Calculated properties

HfMoCu (P4/nmm, tetragonal) by DFT (r2SCAN) => electrons per atom (filled shells, Hf 5d) 3.1, band centre from the Fermi level (filled shells, Hf 5d) -2.45 eV, electrons per atom (filled shells, Mo 4d) 5.3, band centre from the Fermi level (filled shells, Mo 4d) -2.27 eV, electrons per atom (filled shells, Cu 3d) 9.7, band centre from the Fermi level (filled shells, Cu 3d) -3.59 eV
Sc5SeS4 (R-3m, rhombohedral) by DFT (r2SCAN) => electrons per atom (filled shells, Sc 3d) 2.0, band centre from the Fermi level (filled shells, Sc 3d) -3.56 eV, electrons per atom (filled shells, Se 4p) 4.8, band centre from the Fermi level (filled shells, Se 4p) -5.04 eV, electrons per atom (filled shells, S 3p) 4.8, band centre from the Fermi level (filled shells, S 3p) -5.72 eV
PtAu2In6 (Immm, orthorhombic) by DFT (r2SCAN) => electrons per atom (filled shells, In 5p) 2.0, band centre from the Fermi level (filled shells, In 5p) -3.60 eV
LaBr2F (P63/mmc, hexagonal) by r2SCAN+rVV10 => electrons per atom (filled shells, La 5d) 1.2, band centre from the valence band top (filled shells, La 5d) -2.51 eV, electrons per atom (filled shells, La 4f) 0.2, band centre from the valence band top (filled shells, La 4f) -2.00 eV, electrons per atom (filled shells, Br 4p) 5.3, band centre from the valence band top (filled shells, Br 4p) -1.12 eV
Nb2AuC (R3m, rhombohedral) by DFT (r2SCAN) => electrons per atom (filled shells, Nb 4d) 4.1, band centre from the Fermi level (filled shells, Nb 4d) -3.18 eV, electrons per atom (filled shells, Au 5d) 9.6, band centre from the Fermi level (filled shells, Au 5d) -4.75 eV, electrons per atom (filled shells, C 2p) 3.2, band centre from the Fermi level (filled shells, C 2p) -4.67 eV
RuRhPdPt (P4mm, tetragonal) by DFT (r2SCAN) => electrons per atom (filled shells, Ru 4d) 7.1, band centre from the Fermi level (filled shells, Ru 4d) -3.30 eV, electrons per atom (filled shells, Rh 4d) 8.1, band centre from the Fermi level (filled shells, Rh 4d) -3.11 eV, electrons per atom (filled shells, Pd 4d) 9.2, band centre from the Fermi level (filled shells, Pd 4d) -2.91 eV
MgZrIn (Amm2) by DFT (r2SCAN) => electrons per atom (filled shells, Zr 4d) 3.4, band centre from the Fermi level (filled shells, Zr 4d) -1.29 eV, electrons per atom (filled shells, In 5s) 1.3, band centre from the Fermi level (filled shells, In 5s) -5.79 eV, electrons per atom (filled shells, In 5p) 2.7, band centre from the Fermi level (filled shells, In 5p) -2.36 eV
BaCaPdAl (R3m, rhombohedral) by r2SCAN+rVV10 => electrons per atom (filled shells, Ba 5p) 6.0, band centre from the Fermi level (filled shells, Ba 5p) -14.22 eV, electrons per atom (filled shells, Pd 4d) 9.5, band centre from the Fermi level (filled shells, Pd 4d) -3.40 eV, electrons per atom (filled shells, Al 3p) 2.6, band centre from the Fermi level (filled shells, Al 3p) -2.04 eV
MoNi14Pt (Amm2, orthorhombic) by DFT (r2SCAN) => electrons per atom (filled shells, Mo 4d) 5.4, band centre from the Fermi level (filled shells, Mo 4d) -3.55 eV, electrons per atom (filled shells, Ni 3d) 8.8, band centre from the Fermi level (filled shells, Ni 3d) -2.22 eV, electrons per atom (filled shells, Pt 5d) 8.9, band centre from the Fermi level (filled shells, Pt 5d) -4.73 eV
Hf9Mo4Ge (P63/mmc, hexagonal) by DFT (r2SCAN) => electrons per atom (filled shells, Hf 5d) 2.9, band centre from the Fermi level (filled shells, Hf 5d) -1.75 eV, electrons per atom (filled shells, Mo 4d) 5.3, band centre from the Fermi level (filled shells, Mo 4d) -2.10 eV, electrons per atom (filled shells, Ge 4s) 1.3, band centre from the Fermi level (filled shells, Ge 4s) -9.39 eV
FeAuO (Cm, monoclinic) by DFT (r2SCAN) => electrons per atom (filled shells, Fe 3d) 6.2, band centre from the Fermi level (filled shells, Fe 3d) -4.42 eV, electrons per atom (filled shells, Au 5d) 9.8, band centre from the Fermi level (filled shells, Au 5d) -4.12 eV, electrons per atom (filled shells, O 2p) 5.1, band centre from the Fermi level (filled shells, O 2p) -5.85 eV
CsCoTiSe3 (P21/m, monoclinic) by r2SCAN+rVV10 => electrons per atom (filled shells, Se 4p) 4.8, band centre from the valence band top (filled shells, Se 4p) -3.28 eV